DFT results

At the DFT (r2SCAN) level, AcWO4Br (C2/m) shows a volume of 21.6 Å³/atom.
At the DFT (r2SCAN) level, Y6Sc2Zn (P42/mnm) shows a volume of 29.3 Å³/atom.